Computed values

Q: What does MS2 give for C54-TiSi2 (+2% equibiaxial strain in (010), other strain components zero)?
A: The density of states within about 0.2 eV of the Fermi level is 0.368 states/eV per atom.

Q: What does DFT-r2SCAN give for EuRhSi3 (I4mm)?
A: The plasma frequency is 3.17 eV, the rms Fermi velocity is 3.98 ×10⁵ m/s, the resistivity times mean free path is 20.6 ×10⁻¹⁶ Ω m², the lowest plasma frequency is 2.42 eV, the highest plasma frequency is 3.49 eV and the resistivity times mean free path along best axis is 17.3 ×10⁻¹⁶ Ω m².

Q: What does DFT-r2SCAN give for Hg2SnSiAs4 (I-4)?
A: The lowest optical phonon at the zone centre (negative if imaginary) is 24.24 cm⁻¹.

Task: estimate the DFT-r2SCAN result for MgNi2Zn2 (P4/mbm).
Answer: mean Bader basin volume (Mg) 6.1 Å³, mean Bader basin volume (Ni) 16.2 Å³ and mean Bader basin volume (Zn) 13.7 Å³

Task: estimate the r2SCAN+rVV10 result for K3TiBr7 (Cm).
Answer: energy above hull 79 meV/atom, cohesive energy 3.29 eV/atom and density 3.35 g/cm³

Task: estimate the MACE-MPA-0 (machine-learned potential) result for Nb3Cr3C2N4 (P3m1).
Answer: formation energy -0.52 eV/atom

Q: What does DFT-r2SCAN give for Ca3Pd3Al8 (C2/m)?
A: The colour CIELAB (L*) is 82, the colour CIELAB (a*) is -1, the colour CIELAB (b*) is 5 and the colour CIELAB (C*) is 5.

Task: estimate the DFT-r2SCAN result for Nb2RuPt6 (C2/m).
Answer: states at the Fermi level 0.57 per eV per atom

Task: estimate the r2SCAN+rVV10 result for K2Cd(SeCN)4·2H2O (C2/c).
Answer: energy above hull 232 meV/atom, cohesive energy 4.17 eV/atom and density 2.83 g/cm³

Q: What does DFT-r2SCAN give for Ag5Au6Ga (Cmmm)?
A: The states at the Fermi level per eV per atom of its element (Ag 4d) is 0.048, the states at the Fermi level per eV per atom of its element (Au 5d) is 0.10, the states at the Fermi level per eV per atom of its element (Ga 4s) is 0.16 and the states at the Fermi level per eV per atom of its element (Ga 4p) is 0.53.

Q: What does r2SCAN+rVV10 give for the (111) surface of Rh2ZnIn (Fm-3m)?
A: The surface energy is 2.40 J/m2.

Task: estimate the r2SCAN+rVV10 result for amorphous Si95B5 oxide (remark: a learned potential made the glass).
Answer: electronic dielectric constant 2.17 and static dielectric constant 3.87